Compound & Symmetry & Functional & Remark & Result \\
\hline
tetragonal rutile VO2 & - & DFT (PBEsol) & - & unit cell volume 57.84 Å³; number of formula units Z 2 \\
WHfSiGe3 & C2 & r2SCAN meta-GGA & - & unit cell volume 192.3 Å³; number of formula units Z 2 \\
α-quartz SiO2 & P3_121 & DFT (PBE) & - & unit cell volume (9 atoms) 120.7 Å³ \\
Ba2RhO5 & Pnma & r2SCAN meta-GGA & - & unit cell volume 477.8 Å³; number of atoms in the cell 32 \\
FePt5 & P-62m & SevenNet-0 (machine-learned potential) & - & unit cell volume (Z = 1) 89.78 Å³ \\
Ge11C5 & P3m1 & r2SCAN meta-GGA & - & unit cell volume 277.5 Å³; number of formula units Z 1 \\
RbNa2H2F & I4/mmm & HSE06 hybrid DFT & - & unit cell volume (Z = 2) 220.0 Å³ \\
HfAlB4 & Pmmm & PET-OMAD-S (machine-learned potential) & - & unit cell volume 55.02 Å³; number of atoms in the cell 6; volume per atom 9.170 Å³ \\
LaPt & Cmcm & r2SCAN meta-GGA & - & unit cell volume (8 atoms) 202.4 Å³ \\
SrAuSn & P6_3/mmc & DFT-LDA & doubtful: it relaxed to a cell whose proportions differ from the given one's by over 8% & unit cell volume 152.7 Å³; number of atoms in the cell 6 \\
Zr3SSe3Te2 & P3m1 & rVV10 & - & unit cell volume (Z = 1) 245.9 Å³ \\
zinc-blende AlSb & - & PBE+D3(BJ) & - & unit cell volume (Z = 4) 232.2 Å³ \\
Hf2NbTi3C6 & C2/m & DFT (PBE) & - & unit cell volume 268.6 Å³; number of formula units Z 2; volume per atom 11.19 Å³ \\
KAg2BS3 & P2/c & r²SCAN+rVV10 & - & unit cell volume 291.3 Å³; number of formula units Z 2; volume per atom 20.81 Å³ \\
Ga4AlSb5 & I-4m2 & r2SCAN meta-GGA & - & unit cell volume 579.3 Å³; number of formula units Z 2 \\
K2NaCrF6 & Fm-3m & r²SCAN+U & - & unit cell volume 559.2 Å³; number of atoms in the cell 40; volume per atom 13.98 Å³ \\
Ra2ThO4 & Pbca & HSE06 hybrid DFT & - & unit cell volume (Z = 4) 583.5 Å³; volume per atom 20.84 Å³ \\
In4Ga2Al3Sb3As6 & Cm & DFT (PBEsol) & - & unit cell volume 975.4 Å³; number of atoms in the cell 36 \\
ScGaS2 & P6_3/mmc & r2SCAN meta-GGA & - & unit cell volume 168.1 Å³; number of formula units Z 2 \\
In4GaAs4Sb & R3m & mBEEF & - & unit cell volume (hexagonal axes) 860.0 Å³; number of formula units Z 3 \\
C14H14N4S4 & P-1 & rVV10 & - & unit cell volume 393.1 Å³; number of atoms in the cell 36 \\
Ba3FeIr2O9 & P63/mmc & r²SCAN+U & - & unit cell volume (Z = 2) 407.1 Å³ \\
SbScO3 & R3m & vdW-DF-cx & - & unit cell volume (hexagonal axes) 217.4 Å³; number of formula units Z 3 \\
CaBi2O6 & P4_2/mnm & r2SCAN meta-GGA & - & unit cell volume 254.0 Å³; number of formula units Z 2 \\